HgZn2Se3 (space group Cc), Zn on Hg's site, in the growth that favours it most / r2SCAN+rVV10 with HSE06 band edges / formation energy at the VBM for charge state 0 0.00 eV
silver cadmium tin sulfide (Ag2CdSnS4) (space group No. 121), V_Cd, in the growth regime where the defect forms most readily / r2SCAN+rVV10 with HSE06 band edges (remark: further charges may be stable) / formation energy at the VBM for charge state 0 1.89 eV / formation energy at the VBM for charge state -1 2.52 eV / formation energy at the VBM for charge state -2 2.95 eV
strontium indium oxide (Sr2In2O5) (space group No. 12), N_O, 4i site at (0.35, 0, 0.08), under the growth conditions most favorable for the defect / r2SCAN with HSE06 band edges / formation energy at the VBM for charge state 0 2.63 eV / formation energy at the VBM for charge state -1 4.30 eV
CuBSe2 (space group No. 33), Si_B, in the growth regime where the defect forms most readily / r2SCAN with HSE06 band edges / formation energy at the VBM for charge state +1 0.58 eV / formation energy at the VBM for charge state 0 2.30 eV / formation energy at the VBM for charge state -1 3.40 eV
zinc-blende BAs, Cu_i, in the growth regime where the defect forms most readily / r2SCAN with HSE06 band edges / formation energy at the VBM for charge state +1 2.87 eV / formation energy at the VBM for charge state 0 4.65 eV
Sr2Sc2B4O11 (space group No. 2), V_B, 2i site at (0.15, 0.84, 0.9), under the growth conditions most favorable for the defect / r2SCAN with HSE06 band edges / formation energy at the VBM for charge state +3 2.28 eV / formation energy at the VBM for charge state +2 1.94 eV / formation energy at the VBM for charge state +1 2.38 eV / formation energy at the VBM for charge state 0 3.74 eV / formation energy at the VBM for charge state -1 5.80 eV / formation energy at the VBM for charge state -2 8.88 eV
barium titanium oxide (Ba2TiO4) (space group No. 14), C_O, 4e (0.14, 0.68, 0.64), under optimal growth conditions for forming this defect / r2SCAN with HSE06 band edges (remark: further charges may be stable) / formation energy at the VBM for charge state 0 3.84 eV / formation energy at the VBM for charge state -1 7.15 eV
β-GeSe2 (space group P21/c), interstitial H, in the growth that favours it most / r2SCAN+rVV10 with HSE06 band edges / formation energy at the VBM for charge state +1 0.23 eV / formation energy at the VBM for charge state -1 3.31 eV
Ruddlesden-Popper SnSr2O4 (space group No. 139), N_O, 4c site (0, 0.5, 0), most favorable growth conditions for this defect / r2SCAN with HSE06 band edges (remark: further charges may be stable) / formation energy at the VBM for charge state +3 -0.93 eV / formation energy at the VBM for charge state +2 -0.12 eV / formation energy at the VBM for charge state +1 1.39 eV / formation energy at the VBM for charge state 0 2.86 eV / formation energy at the VBM for charge state -1 4.95 eV
hexagonal Li3P, Si_P, in the growth regime where the defect forms most readily / r2SCAN with HSE06 band edges / formation energy at the VBM for charge state +1 0.68 eV / formation energy at the VBM for charge state 0 0.93 eV / formation energy at the VBM for charge state -1 1.75 eV
ordered Sr0.5Ca0.5F2 (space group No. 166), O_F, 6c site (0, 0, 0.38), most favorable growth conditions for this defect / r2SCAN with HSE06 band edges / formation energy at the VBM for charge state +2 -1.09 eV / formation energy at the VBM for charge state +1 -0.35 eV / formation energy at the VBM for charge state 0 1.68 eV / formation energy at the VBM for charge state -1 5.73 eV
wurtzite InSb, Te_Sb, in the growth regime where the defect forms most readily / r2SCAN+rVV10 with HSE06 band edges / formation energy at the VBM for charge state +1 -0.07 eV / formation energy at the VBM for charge state 0 0.30 eV